First-principles data

r2SCAN+rVV10 run on C₆H₁₆N₂O₇P₂Zn (P1̄, triclinic) finished: 44 component of the elastic stiffness tensor in Voigt notation = 11.4 GPa, 55 component of the elastic stiffness tensor in Voigt notation = 22.2 GPa, 66 component of the elastic stiffness tensor in Voigt notation = 31.7 GPa, 14 component of the elastic stiffness tensor in Voigt notation = 11.1 GPa, 15 component of the elastic stiffness tensor in Voigt notation = -16.9 GPa, 16 component of the elastic stiffness tensor in Voigt notation = -27.2 GPa
HSE06 hybrid DFT run on spinel Sn₃N₄ (Fd3̄m, cubic), Ga_Sn, position 8a, x/a = 0.12, y/b = 0.12, z/c = 0.12 finished: (3+/-) transition level above the valence band = 0.45 eV, (3+/-) transition level below the conduction band = 1.19 eV
r2SCAN+rVV10 run on Sn(100) bonded to N-ended δ-MoN-type MoN(112̄0) finished: interfacial work of separation = 0.83 J m-2, adhesion energy W_ad (capped at twice the metal's surface energy) = 0.83 J m-2, angle of contact = 67 °, film–substrate separation = 2.16 Å
r2SCAN meta-GGA run on NiMnSe₂ (P3̄m1, trigonal) finished: pressure derivative of the band gap = -26.2 meV/GPa, calculated band gap volume deformation potential = 2.13 eV, calculated a_V (lowest direct gap) = 1.90 eV, logarithmic derivative of the magnetic moment with respect to volume = 0.43, inverse volume compressibility = 81.3 GPa
r2SCAN meta-GGA run on 6H-perovskite Ba₃InRu₂O₉ finished: shear modulus = 59.5 GPa, Young's modulus = 156 GPa, Poisson's ratio (μ) = 0.31, D_calc = 6.85 g/cm^3, inverse volume compressibility = 134 GPa, universal elastic anisotropy index = 0.27
Stillinger-Weber (force field) run on Cd₂HgZnS₄ (P4̄m2, tetragonal) finished: c44 = 32.94 GPa, Poisson's ratio from the Hill-averaged bulk and shear moduli = 0.298, longitudinal wave speed c_L in a polycrystal = 4.522 km/s, transverse sound velocity v_t of the polycrystalline aggregate = 2.424 km/s, Debye temperature derived from elastic moduli = 281.2 K
r2SCAN with HSE06 band edges run on zinc blende CdS, Va_S finished: (2+/0) transition level above the valence band = 1.30 eV, (2+/0) transition level below the conduction band = 0.81 eV
r2SCAN shifted to the HSE06 gap run on Li3US4 (P2/c) finished: long-wavelength refractive index = 2.42, ε_inf = 5.85, refractive index at a wavelength of 589 nm = 2.61, long-wavelength Δn = 0.126, double refraction for 589 nm light = 0.166, absorption threshold for vertical transitions at α = 1 μm⁻¹ = 2.74 eV